[DFT-r2SCAN] NbTmSr2O6 in Imm2: mean electronic permittivity = 4.18
[DFT-r2SCAN] 3R-MoSe2 in R3m: mean electronic permittivity = 13.00, mean static permittivity = 13.3, mean polar phonon = 37 meV, mean phonon = 25 meV; vs experimental value: MoSe2 (2H, P63/mmc): electronic permittivity 17.1 (in the basal plane, infrared reflectivity), static permittivity 17.8 (in the basal plane, infrared reflectivity)
[DFT-r2SCAN] stannite SnBeCu2S4: mean electronic permittivity = 8.93
[DFT-r2SCAN] TiZr3Ba4O12 in P4/mmm: mean electronic permittivity = 4.80
[DFT-r2SCAN] BaGa2O7B2 in R32: mean electronic permittivity = 2.56
[r2SCAN+rVV10 and r2SCAN] ZnY2Se4 spinel: mean electronic permittivity = 6.79